Simulation summary

We ran PBEsol on NbMoCN in R3m and found that its unit cell volume (hexagonal axes) is 127.0 Å³ and its number of formula units Z is 3.

We ran r2SCAN+rVV10 on Mo₃Bi₂Te₃ in P2₁/m, no. 11 and found that its volume of the conventional unit cell (Z = 2) is 477.9 Å³.

When Co₃RuSi₈ in Cmmm, no. 65 is calculated with PET-OMat-S (machine-learned potential), the cell volume V is 325.8 Å³ and the number of atoms in the cell is 24.

When TiCs₂Ge₃O₉ in P6₃/m, no. 176 is calculated with r2SCAN+rVV10, the cell volume V (Z = 2) is 462.6 Å³.